r2SCAN+SOC run on TiIrPdCu in F-43m, (110) surface, 8.5 Å film (remark: doubtful: it includes the strain energy of another functional's geometry) finished: specific surface energy = 2.1 J/m2
HSE06 hybrid DFT run on Rh₂NiAl(110) surface in Fm3̄m, 6.2 Å film (remark: doubtful: it includes the strain energy of another functional's geometry) finished: specific surface energy = 1.9 J/m2
PBEsol+DMFT run on TaNi7 in Fm-3m finished: long-time d-shell moment in the paramagnet (maximum over sites) = 0.362 μ_B, maximum short-time (τ = 0) d-shell moment = 1.056 μ_B, QP mass enhancement = 1.772
r2SCAN+D4 run on Ca₁₂Al₁₄O₃₃ in I4̄ finished: formation energy per atom = -3.3 eV atom⁻¹; vs lab value: Ca12Al14O33 (I-43d): formation enthalpy = -19414 kJ/mol (298 K)
r2SCAN meta-GGA run on Mg₂Ir₂Ga in Immm finished: N(EF) including spin-orbit coupling = 0.38 per eV per atom
PBEsol0 run on Bi₃PTe₆ in R3m finished: calculated direct band gap = 0.909 eV
r2SCAN meta-GGA run on Tb3Mn3Ga2Si in P-62m, (11-20) surface, ending in Mn over 2 Tb finished: work function = 2.9 eV
r2SCAN+rVV10 run on SrAg₂NpBr₈ in P1̄ finished: effective valence band density of states (300 K) = 2.9e+20 cm^-3, VB1–VB2 splitting in the spin channel of the VBM = 0.10 eV, splitting between the highest spin-up and highest spin-down valence states = 0.01 eV
r2SCAN meta-GGA run on CaNi₄Au₈ in I4/mmm finished: second-order elastic constant C11 = 205 GPa, second-order elastic constant C12 = 72.6 GPa, second-order elastic constant C13 = 82.6 GPa, second-order elastic constant C33 = 170 GPa, second-order elastic constant C44 = 32.8 GPa, second-order elastic constant C66 = 32.7 GPa
r2SCAN+rVV10 run on C₄H₈Cl₂NpO₃ in C2/c finished: electron DOS mass mde = 15 m_0, conduction band effective density of states Nc at room temperature = 1.5e+21 cm^-3, separation between the lowest conduction band and the next one of the same spin = 0.01 eV, hole DOS mass mdh = 31 m_0, effective valence band density of states (300 K) = 4.3e+21 cm^-3, VB1–VB2 splitting in the spin channel of the VBM = 0.44 eV
Stillinger-Weber (force field) run on Hg2Cd3Se3Te2 in Cm finished: arithmetic mean of the Voigt and Reuss shear moduli = 21.70 GPa, E_VRH = 56.59 GPa, Poisson's ratio from the Hill-averaged bulk and shear moduli = 0.304, longitudinal wave velocity of the polycrystalline aggregate = 3.371 km s⁻¹, polycrystalline shear wave velocity = 1.790 km s⁻¹, θD from the mean sound velocity = 191.3 K
PBEsol+D3(BJ) run on In₃GaP₃Sb in R3m, on the lattice of In3GaAs3Sb finished: calculated E_gap = 0.0 eV
r2SCAN meta-GGA run on Ti9Zn3Ga2C4 in P-6m2 (remark: the magnetic order is undecided) finished: net magnetic moment μ = 0.1 μB/atom
r2SCAN+U shifted to the HSE06 gap run on ErCrO₃ in Pnma (remark: 4f levels left out) finished: direct absorption edge (α = 1 μm⁻¹) = 4.67 eV, calculated absorption threshold measured from the band-gap energy = 0.23 eV, direct absorption edge (α = 10 μm⁻¹) = 5.28 eV, optical absorption coefficient for vertical transitions at a wavelength of 589 nm = 0.00 per μm, η_max of an ideal 0.5 μm thick solar cell (direct transitions only) = 0.0 %
r2SCAN meta-GGA run on CuS₂(210) surface in Pa3̄ finished: work function = 5.4 eV
r2SCAN+rVV10 run on K₃TaTe₄ in I4̄3m finished: calculated density = 4.44 g/cm3, decomposition energy (negative if stable) = 19 meV/atom, cohesive energy = 3.56 eV atom⁻¹
HSE06 hybrid DFT run on ordered Mg₀.₈Cd₀.₂Se in Cmc2₁ finished: calculated minimum vertical gap between the valence and conduction bands = 3.15 eV
r2SCAN meta-GGA run on BaAu2InGe in P4/nmm finished: bulk elastic modulus = 69 GPa
r2SCAN+rVV10 run on Bi₁₄PdBr₁₆ in P1̄ finished: bulk elastic modulus = 19 GPa
r2SCAN+rVV10 run on Fr4SrCdTe4 in I222 finished: modulus of rigidity (G) = 4 GPa, Young's modulus of elasticity = 10 GPa
r2SCAN+rVV10 run on RbK₂NpS₄ in P2/m finished: energy above the convex hull = 90 meV/atom, cohesive energy = 4.00 eV atom⁻¹, calculated density = 3.77 g/cm3, energy of formation including the spin-orbit interaction = -1.520 eV atom⁻¹
r2SCAN with HSE06 band edges run on Cd4OS3 in Pmn21, S on Cd's site, site 2a at 0 0.82 0.45 finished: number of unpaired electrons in the +2 charge state = 0.00, number of unpaired electrons in the +1 charge state = 1, number of unpaired electrons in the 0 charge state = 0.00
r2SCAN meta-GGA run on La₅ScAg₆ in Immm finished: La 5d partial density of states at the Fermi level per eV per La atom = 1.23, La 4f partial density of states at the Fermi level per eV per La atom = 0.12, Sc 3d partial density of states at the Fermi level per eV per Sc atom = 0.96, Ag 4d partial density of states at the Fermi level per eV per Ag atom = 0.065
GGA-PBEsol run on NaRuBi2O6 in P21/c (remark: not the ground state) finished: volume = 13 A^3/atom
r2SCAN meta-GGA run on Y5PdZn4 in P4/mmm finished: modulus of rigidity (G) = 36.8 GPa, Young's modulus of elasticity = 93.9 GPa, negative ratio of transverse to axial strain = 0.28, calculated density = 6.03 g/cm3, bulk modulus (K) = 70.1 GPa, universal elastic anisotropy index = 0.19
r2SCAN meta-GGA run on V₅SiC₂ in I4/mcm, copper dissolved at low concentration (remark: it replaces Si; with a chemical potential of -1.33 eV for the replaced atom) finished: solution energy relative to the elemental solute = 0.86 eV
r2SCAN meta-GGA run on cuprite-type Ag₂O finished: electron DOS mass mde = 0.52 m_0, conduction band effective density of states Nc at room temperature = 9.5e+18 cm^-3, CB1–CB2 separation = 2.23 eV, hole mass = 1.1 m_0, hole DOS mass mdh = 2.6 m_0, effective valence band density of states (300 K) = 1e+20 cm^-3
r2SCAN meta-GGA run on CaZrAs in P4/nmm finished: modulus of rigidity (G) = 45.9 GPa, Young's modulus of elasticity = 114 GPa, negative ratio of transverse to axial strain = 0.24, calculated density = 4.89 g/cm3, bulk modulus (K) = 72.3 GPa, universal elastic anisotropy index = 0.36
r2SCAN meta-GGA run on VPd₂Pt in P4/mmm, -1.6% biaxial strain in the (100) plane finished: frequency of the lowest Γ-point optical mode (negative values denote imaginary frequencies) = 117.4 cm^-1
r2SCAN meta-GGA run on Ca2Pd3P4 in I4/mmm finished: σ_abs/V for a small spherical nanoparticle in water at λ = 400–700 nm = 30 μm²/μm³, σ_abs/V for a small spherical nanoparticle in water at λ = 700–1350 nm = 5.8 μm²/μm³
HSE06 hybrid DFT run on Cu₂Ge₂Te₃ in R3̄m finished: calculated minimum vertical gap between the valence and conduction bands = 1.16 eV, calculated electronic band gap Eg with SOC included = 0.82 eV, calculated density = 6.62 g/cm3, decomposition energy (negative if stable) = 98 meV/atom
GGA-PBEsol run on InGaWO6 in P-421m, (100) surface, 9.4 Å film finished: specific surface energy = 0.9 J/m2